At the r2SCAN level, Nb2LaO6Cl [Pnma] (remark: has imaginary modes) shows a most imaginary phonon frequency of -42 cm-1, a highest phonon frequency of 933 cm-1 and a highest longitudinal phonon frequency at gamma of 933 cm-1.
According to r2SCAN, ScYO3 [P63cm] has an energy above hull of 24 meV/atom, a cohesive energy of 7.18 eV/atom and a density of 4.52 g/cm³. Experiment gives ScYO3 (perovskite, Pnma) a density of 4.931 g/cm³ (from unit-cell volume).
According to r2SCAN+U, orthorhombic Ni3As2O8 (at 300 K) has a frequency below which heat is carried (50%) of 77 cm-1 and a frequency below which heat is carried (90%) of 158 cm-1.
At the HSE06 level, a (001)-oriented surface of AgB4O6F [C2] (terminated by O over BO, from the bulk band edges) shows a surface ionization energy of 7.36 eV.
According to r2SCAN+rVV10, ordered ZnTe0.5Se0.5 [Cm] (at 600 K) has a lattice thermal conductivity (a) of 4.5 W/(m K), a lattice thermal conductivity (b) of 5.0 W/(m K) and a lattice thermal conductivity (c) of 4.7 W/(m K).
According to r2SCAN+rVV10 with HSE06 band edges, a tellurium-on-selenium antisite defect (Te_Se) in CdAg2GeTe3Se [Cm] (in the growth that favours it most) has a formation energy with Fermi level at valence band top (charge 0) of -0.06 eV.
According to r2SCAN, a (100)-oriented surface of PtCaSiGe2 [I4mm] (13.1 Å film) has a density of states within about 0.2 eV of the Fermi level of 0.332 states/eV per atom.
At the HSE12s level, a (100)-oriented surface of Pt3Rh [I4/mmm] (7.8 Å film) (remark: doubtful: it includes the strain energy of another functional's geometry) shows a surface energy of 2.10 J/m2.
At the r2SCAN level, Al6AuBa2Si4 [R-3m] shows a permittivity at 633 nm (ε1) of 14 and a permittivity at 633 nm (ε2) of 13.
At the r2SCAN level, Pd5BaSi [P4/mmm] shows a bulk modulus of 107 GPa.
According to r2SCAN shifted to the HSE06 gap, CaSe2O5 [Pbcn] has a refractive index at long wavelengths of 1.79, an electronic permittivity of 3.22, a refractive index at 589 nm of 1.83, a birefringence at long wavelengths of 0.102, a birefringence at 589 nm of 0.107 and a Abbe number of 33.
At the r2SCAN+rVV10 with HSE06 band edges level, the Ar(111)/Cu3TaS4(110) heterointerface, lattice match 2 shows a valence offset (film less substrate) of -5.55 eV and a conduction offset (film less substrate) of 2.01 eV.
At the r2SCAN+U+rVV10 level, RbFeSe2O6 [R-3] shows a formation energy of -1.25 eV/atom.
At the r2SCAN level, ZrNiRhCu [Pmmm] shows a mean interband ε2 from 800 to 2500 nm of 18.
At the r2SCAN level, Al4NiCoSc2 [Amm2] shows a shear modulus of 66.8 GPa, a Young's modulus of 168 GPa, a Poisson ratio of 0.25, a density of 4.16 g/cm³, a hydrostatic bulk modulus of 113 GPa and a universal anisotropy index of 0.63.
At the rigid-ion Morse (force field) level, ordered Ba0.5Sr0.5ZrO3 [R3m] (at 20 GPa) shows a volume of 13.4 Å³/atom.